First-principles data

Ca₂[B₃O₃(OH)₆](OH)·3H₂O in P-1, no. 2 by DFT (r2SCAN) → first-order pressure coefficient of the electronic gap 136 meV/GPa, theoretical band gap volume deformation potential -7.10 eV, theoretical direct-gap volume deformation potential a_V -7.36 eV, incompressibility K 52.1 GPa
SnAlAsO₄ in P2₁/m, no. 11 by r2SCAN+rVV10 → net spin moment 0.0 μ_B/atom
Ga₂TeSe₄ in I4/m, no. 87 by r2SCAN+rVV10 and r2SCAN → dimensionless Fröhlich coupling strength for electrons 0.646, polaronic binding energy of a conduction electron 15 meV, polaron effective mass m*_p (electron) 0.27 m0, Fröhlich polaron coupling constant for holes 1.30, stabilisation energy of the hole polaron 31 meV, m* (hole polaron) 1.2 m0
InHf₃B in Pm-3m, no. 221, (1 1 0) surface plane, terminated by 2 Hf over HfInB by DFT (r2SCAN) → work function Φ 3.4 eV
Cs2Np2PuTe6 in C2/m by r2SCAN+rVV10 → DOS(E_F) (with SOC) 0.33 per eV per atom
Fe₂MnCa₃O₈ in P2₁, no. 4 by r2SCAN+U → P_s 24.0 μC/cm2, barrier height for polarisation switching, upper bound 46.3 meV atom⁻¹, upper bound on the polar well depth 46.3 meV atom⁻¹, intrinsic coercive field E_c (upper bound) 42.3 MV/cm, excess energy of the non-polar reference phase over the polar crystal 46.3 meV atom⁻¹
UCs₃F₇ in Cm, no. 8 by r2SCAN+U → local magnetic moment on U 1.67 μ_B
Mo₃TiN₄ in Pm-3m, no. 221, Ti 2p core level, reference: titanium, in space group 194 by DFT (r2SCAN) → XPS binding energy referenced to E_F 454.88 eV, core-level ΔE_b 1.08 eV, initial-state component of the XPS chemical shift 1.34 eV, final-state screening contribution to the chemical shift -0.26 eV
Rh₆Mn₅Ti in Cmmm, no. 65 by DFT (r2SCAN) → mean atoms-in-molecules (AIM) basin volume for Ti 8.9 Å³, mean atoms-in-molecules (AIM) basin volume for Mn 10.5 Å³, mean atoms-in-molecules (AIM) basin volume for Rh 17.8 Å³
Al₂GeSiTe₆ in R3, no. 146 by r2SCAN+rVV10 → net spin moment 0.0 μ_B/atom
Ti₆Ca₂O₁₁N₂ in Cm, no. 8 by DFT (r2SCAN) → electron mass parallel to the b-axis 0.75 m0, electron effective mass m* along a direction tilted 4° from the reciprocal axis a* 4.0 m0, effective mass m_n* for electrons 4° away from the c axis 12 m0
Ti2Cr3Pt3 in Pmmm by DFT (r2SCAN) → net spin moment 0.3 μ_B/atom
Rb2GaNpBr6 in P21/c by r2SCAN+U → Rb 4p electron count per atom (filled states) 6.0, occupied Rb 4p band center relative to the valence band maximum -10.61 eV, Ga 4s electron count per atom (filled states) 1.9, occupied Ga 4s band center relative to the valence band maximum -3.48 eV, Ga 4p electron count per atom (filled states) 0.9, Np 6d electron count per atom (filled states) 1.8
C₂₇H₂₆O₅S in P1, no. 1 by r2SCAN+rVV10 → electric field gradient V_zz at S -26.3 ×10²¹ V/m², asymmetry parameter of the electric field gradient at S 0.59, magnitude of the S quadrupole coupling constant 44.1 MHz, highest nuclear quadrupole resonance frequency of sulfur 23.3 MHz
Na2Al2Se3 in C2/m by DFT (r2SCAN) → electron effective mass along a direction 7° from [101] 0.37 m0, electron effective mass along a direction 21° from [10−1] 0.51 m0, electron mass parallel to the b-axis 0.60 m0
Rb5Hg2F12 in C2/m by DFT (r2SCAN) → current spin polarization -100 %
GaMg₂PN₄ in Pmn2₁, no. 31, +1.6% (001) biaxial strain by hybrid DFT (HSE06) → theoretical E_gap 3.8 eV
MnCe₂N₃ in Immm, no. 71 by DFT (r2SCAN) → root-mean-square displacement of Ce along one axis at 0 K 0.030 Å, root-mean-square displacement of Mn along one axis at 0 K 0.037 Å, root-mean-square displacement of N along one axis at 0 K 0.058 Å
NiMgSi₂O₆ in C2/c, no. 15, at T = 300 K by r2SCAN+U → median heat-carrier speed in the most thermally conductive direction 3.9 km s⁻¹, median phonon lifetime (heat-carrying modes, κ_max direction) 9.3 ps
BaSb2P in C2/m by r2SCAN+rVV10 → distance to the convex hull 100 meV atom⁻¹, atomisation energy per atom 3.49 eV/atom, density 5.35 g/cm3, formation enthalpy with spin-orbit coupling -0.647 eV/atom
Cu₃Pt₃Pd₂ in C2/m, no. 12 by DFT (r2SCAN) → free-carrier plasma energy without interband screening 4.22 eV, lowest of the three principal unscreened plasma energies 3.73 eV, localized surface plasmon resonance quality factor −ε_1/ε_2 at 633 nm 0.59, total solar absorptance of an opaque surface 30 %, VLT (10 nm film) 21 %, width of the hyperbolic region 0.00 eV
titanium diantimonide in I4/mcm, no. 140 by r2SCAN, with independent particles → thin-film extinction coefficient (k) at λ = 365 nm 3.75, optical constant n of the film at a wavelength of 365 nm 3.61
hafnium silicon telluride in P4/nmm, no. 129, (0 0 1) surface plane, terminated by Te over Hf by r2SCAN+rVV10 → change in distance of the outermost Te atoms from the slab midplane on relaxation 0.00 Å
AlAuZr₄N₂ in P-6m2, no. 187 by DFT (r2SCAN) → Zr 4d electron count per atom (filled states) 2.8, Zr 4d-band center vs. E_F (occupied states) -2.66 eV, Au 5d electron count per atom (filled states) 9.5, Au 5d-band center vs. E_F (occupied states) -4.61 eV, Al 3p electron count per atom (filled states) 2.2, Al 3p-band center vs. E_F (occupied states) -2.25 eV
CuAg₂SbS₄ in I-42m, no. 121 by HSE06 + SOC → effective mass of electrons 0.17 m0
PdPt₂Ni in P4/mmm, no. 123 by EAM (force field) → lowest Γ-point phonon frequency excluding acoustic modes (imaginary reported as negative) 75.33 cm⁻¹
AlAgSr in Ima2, no. 46 by DFT (r2SCAN) → E_f -0.3 eV/atom
La₂AsO₂ in P4₂/mnm, no. 136, nonmagnetic calculation by DFT (r2SCAN) → cell volume per atom 23 Å3/atom
NiV2O5 in P-1 by r2SCAN+U (remark: the magnetic order is undecided) → largest atomic magnetic moment 1.69 μ_B, μ_0M_s 0.00 T, ferromagnetic stabilization energy relative to the lowest competing magnetic order -7 meV per magnetic atom
amorphous La2Si2O7, C on O's site, mean over sites by hybrid DFT (HSE06) (remark: this method failed its lab check; a learned potential made the glass) → U_eff (q = +1) 0.59 eV, U_eff (q = 0) 0.27 eV, U_eff (q = -1) 0.37 eV
Sn₂HfS₆ in P-31m, no. 162, substitutional Ga impurity at the Sn site by the study of a defect (r2SCAN+rVV10, against HSE06's band edges, with one trapped carrier's self-interaction removed) → defect formation energy at mid-gap under the most favorable growth conditions 1.15 eV
BiRbSiS₄ in P2₁/c, no. 14 by r2SCAN + SOC → Seebeck coefficient S (undoped, DOS scattering, 900 K) -889 uV/K